Simulation summary

Compound	Space group	Method	Result
SbP2O6	Cmcm	DFT (r2SCAN)	daylight through a 10 nm film 98 %; width of hyperbolic range 1.33 eV; mean interband ε2 from 800 to 2500 nm 0.01
TiHf3N4	Pm-3m	DFT (r2SCAN)	daylight through a 10 nm film 63 %; mean interband ε2 from 800 to 2500 nm 12
HfZrN2	R-3m	DFT (r2SCAN)	daylight through a 10 nm film 61 %; width of hyperbolic range 0.00 eV; mean interband ε2 from 800 to 2500 nm 24
cesium tetrachlorochromate(II) (Cs2CrCl4)	I4/mmm	r2SCAN+U+rVV10	daylight through a 10 nm film 99 %; width of hyperbolic range 0.31 eV; mean interband ε2 from 800 to 2500 nm 1.1